First-principles data

Calculations on tetragonal Hf<sub>4</sub>RhIn (P4/mmm) with DFT-r2SCAN yield a shear modulus of 54.2 GPa, a Young's modulus of 142 GPa, a Poisson ratio of 0.31, a density of 12.7 g/cm³, a hydrostatic bulk modulus of 124 GPa and a universal anisotropy index of 1.6. Calculations on rhombohedral HgZn<sub>4</sub>SSe<sub>4</sub> (R3m) with PET-OMAD-S (machine-learned potential) yield a volume of 22.9 Å³/atom. Calculations on oxygen replacing arsenic in chalcopyrite magnesium germanium diarsenide with r²SCAN with HSE06 band edges yield a zero phonon line (electron capture at charge 0) of 0.80 eV, a relaxation energy (electron capture at charge 0) of 0.53 eV, a mean phonon energy (electron capture at charge 0) of 22 meV, a lower bound on the Huang Rhys factor (electron capture at charge 0) of 23.7 and a classical barrier to nonradiative capture (electron capture at charge 0) of 0.04 eV. With r²SCAN+rVV10, we obtain for orthorhombic Ba<sub>3</sub>Sb<sub>2</sub>O (Pbam) a bulk over shear modulus of 1.65, a longitudinal sound speed of 3.40 km/s, a transverse sound speed of 1.97 km/s, a mean sound speed of 2.18 km/s, a Debye temperature of 202 K and a minimum lattice thermal conductivity of 0.39 W/(m K). With r²SCAN+rVV10, we obtain for NaAgSbBr6 (P312) a site moments (Sb) of 0.11 μB and a site moments (Br) of 0.07 μB. Calculations on rhombohedral La<sub>3</sub>ScO<sub>6</sub> (R-3) with DFT-r2SCAN yield a density of 5.62 g/cm³ and a cohesive energy of 6.99 eV/atom. Calculations on orthorhombic CaZn<sub>2</sub>Al (Cmcm) with DFT-r2SCAN yield a plasma frequency of 4.88 eV, a rms Fermi velocity of 7.12 ×10⁵ m/s, a resistivity times mean free path of 15.9 ×10⁻¹⁶ Ω m², a lowest plasma frequency of 3.81 eV, a highest plasma frequency of 5.39 eV and a resistivity times mean free path along best axis of 13.2 ×10⁻¹⁶ Ω m². Calculations on tetragonal GaAl<sub>4</sub>P<sub>5</sub> (I-4m2) with DFT-PBEsol yield an energy of formation of -0.54 eV/atom. Calculations on phosphorus replacing silicon in non-crystalline O-Zr-Si (16.7 at.% Zr and 16.7 at.% Si, balance O) (averaged over sites) with DFT-HSE06 (remark: this method failed its lab check; a learned potential made the glass) yield a transition level above valence band (+1/-1) of 4.22 eV and a transition level below conduction band (+1/-1) of 1.35 eV. Calculations on orthorhombic Li<sub>2</sub>Cu<sub>7</sub>NbV<sub>2</sub>Te<sub>12</sub> (Cmm2) (temperature: 600, bands: hse06, carriers: holes, doping: 19) with strained cells' stresses (r²SCAN) yield a longitudinal modulus, as AMSET was given it of 33 GPa. With DFT-r2SCAN, we obtain for tetragonal La<sub>5</sub>Mn<sub>3</sub>N<sub>8</sub> (P4/mmm) an energy of formation of -1.18 eV/atom. With DFT-r2SCAN, we obtain for wurtzite beryllium monosulfide a r2SCAN gap without the coupling of 4.09 eV. Experimentally, BeS (F-43m) has a band gap of 5.5 eV. With DFT-r2SCAN, we obtain for orthorhombic MoGa<sub>2</sub> (Cmcm) an absorption of a small sphere in water (400 to 700 nm) of 7.6 μm²/μm³ and an absorption of a small sphere in water (700 to 1350 nm) of 4.0 μm²/μm³. Calculations on the (101) surface of CrMoO4F (P4/nmm) (ending in half a plane of O over half a plane of F, half a plane of O and Mo, from the bulk band edges) with r²SCAN+U yield a surface electron affinity of 5.86 eV. Calculations on tantalum replacing hafnium in non-crystalline O-Hf-Si (16.7 at.% Hf and 16.7 at.% Si, balance O) (averaged over sites) with DFT-r2SCAN (remark: the same calculation in HSE06 failed its lab check; a learned potential made the glass) yield a transition level above valence band (+1/0) of 3.72 eV, a transition level above valence band (0/-1) of 4.21 eV and a transition level above valence band (+1/-1) of 3.96 eV. With r²SCAN+rVV10, we obtain for orthorhombic TbTmS<sub>2</sub>Cl<sub>2</sub> (Pmm2) a nearest neighbours (Tm–Cl) of 2.62 Å, a nearest neighbours (Tb–Cl) of 2.66 Å, a nearest neighbours (Tm–S) of 2.69 Å and a nearest neighbours (Tb–S) of 2.70 Å. With DFT-r2SCAN, we obtain for Rb5SbO5 (C2/c) a mean Bader basin volume (Rb) of 25.6 Å³, a mean Bader basin volume (Sb) of 11.9 Å³ and a mean Bader basin volume (O) of 18.1 Å³. With r²SCAN+U, we obtain for SrCeScO4 (Cmc21) an electrons per atom (filled shells, O 2p) of 5.0 and a band centre from the valence band top (filled shells, O 2p) of -3.59 eV. With r²SCAN+rVV10, we obtain for C12H14N2O3 (P-1) a gap slope with pressure of -67.7 meV/GPa, a calculated gap slope with log volume of 0.88 eV, a calculated least direct gap slope with log volume of 0.92 eV and a hydrostatic bulk modulus of 12.9 GPa. With r²SCAN+rVV10, we obtain for BaS₅Th₂ (P2₁/c, no. 14) a mean electron mass of 0.88 m_e. Calculations on trigonal RaMn<sub>2</sub>F<sub>6</sub> (P-31m) with r²SCAN+U yield a mean electron mass of 0.50 m_e. With HSE06 + spin-orbit coupling, we obtain for holes in Y3Au3Sb4 (I-43d) a highest power factor over relaxation time (300 K) of 13 ×10¹⁰ W/(m K² s), a highest power factor over relaxation time (600 K) of 30 ×10¹⁰ W/(m K² s) and a highest power factor over relaxation time (900 K) of 37 ×10¹⁰ W/(m K² s). Calculations on Sr4Pd3P (Pmm2) with the RPA on formation and cohesion (on r²SCAN's orbitals) yield a cohesive energy by the RPA of 3.27 eV per atom and a formation energy by the RPA of -0.75 eV per atom. Calculations on monoclinic AgTiVO<sub>5</sub> (P2<sub>1</sub>/c) with PET-MAD, harmonic, on a structure that the potential relaxed and DFT didn't yield a lowest optical phonon at Γ (negative if imaginary) by a learned potential of 41 cm⁻¹, a highest phonon at Γ without the LO shift by a learned potential of 926 cm⁻¹, a lowest phonon among the waves that double the cell (negative if imaginary) by a learned potential of 30 cm⁻¹, a most imaginary phonon (negative, or 0 if there is none) by a learned potential of 0 cm⁻¹, a top of the phonon spectrum by a learned potential of 948 cm⁻¹ and a mean phonon frequency by a learned potential of 345 cm⁻¹.